With HSE06 hybrid DFT, we obtain for Sn$_{2}$Ti [I4/mcm] a volume of the unit cell (12 atoms) of 269.7 Å³ and a volume per atom of 22.47 Å³.

Calculations on CrO$_{4}$Rb$_{2}$ [P$\bar{3}$m1] with r2SCAN+U yield a volume of the conventional unit cell of 272.2 Å³ and a number of atoms in the cell of 14.

With r2SCAN meta-GGA, we obtain for N$_{2}$NbTa$_{3}$Zr$_{2}$ [P4mm] a conventional cell volume (8 atoms) of 123.1 Å³.

With r2SCAN meta-GGA, we obtain for 2H-BaNiO3 a volume of the unit cell (10 atoms) of 132.1 Å³.